DFT results

rhombohedral aluminum carbide, +3% biaxial strain in the (0001) plane, other dimensions held | GGA-PBEsol | static k value: 20.1